Computed values

AgScSe₂ (space group P2₁2₁2₁, orthorhombic) by r2SCAN -> largest ω_LO among the polar modes 277 cm-1
KB₅O₆(OH)₄·2H₂O (space group Aea2, orthorhombic) by r²SCAN and r²SCAN+rVV10 -> largest ω_LO among the polar modes 3557 cm-1
LiYS₂ (space group R3̄m, rhombohedral) by r2SCAN -> largest ω_LO among the polar modes 361 cm-1
thulium oxysulfide (space group P3̄m1, trigonal) by r2SCAN -> largest ω_LO among the polar modes 570 cm-1
Cu₂ZnSiTeS₃ (space group Cm, monoclinic) by r2SCAN -> largest ω_LO among the polar modes 501 cm-1
GeVMoO₆ (space group Pc, monoclinic) by r²SCAN+U and HSE06 -> largest ω_LO among the polar modes 791 cm-1
AgGeBO₄ (space group I4̄, tetragonal) by r2SCAN -> largest ω_LO among the polar modes 1037 cm-1
Ho₃SbO₃ (space group C2/m, monoclinic) by r2SCAN -> largest ω_LO among the polar modes 590 cm-1